DFT results

Li2SnTe3 (space group Cc) was studied in r2SCAN meta-GGA, where its unit-cell volume equals 788.9 Å³, its number of atoms in the cell equals 24 and its volume per atom equals 32.87 Å³.
Within r²SCAN+rVV10, AsTeO4Br (space group P4/n) is found to have a volume of the conventional unit cell of 261.9 Å³ and a number of atoms in the cell of 14.